Simulation summary

Ni₅MnAs (P4/mmm) by r2SCAN => E_above_hull 45 meV per atom, cohesive energy per atom 4.37 eV/atom, density of states at the Fermi level 0.67 per eV per atom, unrenormalised electronic heat capacity coefficient 10.99 mJ/(mol K²), theoretical density 8.35 g/cc
PtNb₂Se₂S₄ (C2/m) by r2SCAN+rVV10 => constant-volume heat capacity at 50 K 45.9 J/(mol K), constant-volume heat capacity at 100 K 109.8 J/(mol K), constant-volume heat capacity at 200 K 178.2 J/(mol K), constant-volume heat capacity at 298 K 200.7 J/(mol K), constant-volume heat capacity at 600 K 217.8 J/(mol K), constant-volume heat capacity at 1000 K 222.3 J/(mol K)